According to the Bethe-Salpeter equation (on r2SCAN's bands), K2NaIrF6 (space group Fm-3m) has a ΔE_ST of 573.4 meV and a BSE-calculated electron–hole binding energy of the lowest-lying spin-singlet exciton of 4.574 eV. At the r2SCAN level, HgNiF6 (space group R-3m) shows a theoretical smallest valence-to-conduction band separation at the same k-point of 2.14 eV.